Computed values

formula  symmetry  method  sizes of the largest moments within atomic spheres (Mo) [μB]  sizes of the largest moments within atomic spheres (Ta) [μB]
Ta2MoTe6  Cm  HSE06  0.93  0.14